Simulation summary

1. indium molybdenum oxide In2MoO6 in P321, No. 150: r²SCAN+rVV10 magnetic moment 0.00 μB per formula unit
2. TiCo2PtAl2 in Amm2: LDA (remark: another spin order may be lower) magnetic moment per formula unit 0.60 μB
3. CaAs2Se4 in R-3m, No. 166: r2SCAN total spin moment 0.00 μB/formula unit
4. manganese fluoride Mn2F5 in Cmmm, No. 65: r²SCAN+U magnetic moment per formula unit 0.00 μB
5. RbLiTeO3 in R3m: r2SCAN magnetic moment per formula unit 0.00 μB
6. intermetallic Fe2PtCoNi5 in Cm, No. 8: PBEsol (remark: another spin order may be lower) total spin moment 10.66 μB per formula unit
7. calcium lanthanum iron oxide Ca2LaFeO6 in Fm-3m, No. 225: r²SCAN+SOC (remark: not the ground state) total spin moment 3.0 μB per formula unit
8. intermetallic Co3Cu2 in R-3m, No. 166: r²SCAN+rVV10 (remark: another spin order may be lower) magnetic moment 5.31 μB/formula unit
9. MoGaOI4 in C2: r²SCAN+rVV10 (remark: another spin order may be lower) total magnetic moment 1.00 μB/formula unit
10. ThRu4As10P2 in Pmmm, No. 47: r2SCAN total magnetic moment 0.00 μB/formula unit
11. PbF2 (lead fluoride) in P31m, No. 157: HSE06 magnetic moment per formula unit 0.00 μB
12. CaMn(CO3)2 in R-3, No. 148: r²SCAN+U magnetic moment 0.00 μB per formula unit
13. MgCrF5 in C2/c: PBEsol net magnetic moment 3.00 μB/formula unit
14. potassium cobalt bromide K6Co3Br14 in P3, No. 143: r²SCAN+U+rVV10 net moment 1.11 μB/formula unit
15. intermetallic NaLuPb in P6_3/mmc, No. 194: r2SCAN net magnetic moment 0.00 μB/formula unit
16. rubidium lithium nickel nitride RbLi6Ni2N3 in R-3m, No. 166: r2SCAN magnetic moment 0.00 μB/formula unit
17. calcium gallium oxide CaGa4O7 in C2/c, No. 15: HSE06 magnetic moment per formula unit 0.00 μB
18. intermetallic TaMnCoAl in F-43m, No. 216: r2SCAN net magnetic moment 0.00 μB per formula unit
19. CrP2 (chromium diphosphide) in C2/m, No. 12: r2SCAN net magnetic moment 0.00 μB per formula unit
20. gallium aluminum arsenide Ga4AlAs5 in R3m, No. 160: r2SCAN net magnetic moment 0.00 μB per formula unit
21. SrSc2O4 (strontium scandate) in Pnma, No. 62: SCAN total spin moment 0.00 μB/formula unit
22. La2AcNi6B6C3 in Immm, No. 71: r2SCAN magnetic moment 0.00 μB per formula unit
23. Hf2FeN2 in I4/mmm: HSE06 (remark: another spin order may be lower) net moment per formula unit 1.56 μB
24. CaY2VO6 in P1: r²SCAN+U total magnetization per formula unit 1.0 Bohr magnetons